Calculated properties

HSE06 run on monoclinic ordered CsCdIn₀.₅Al₀.₅Te₃ in C2/c, no. 15 finished: unit-cell volume (96 atoms) = 3860 Å³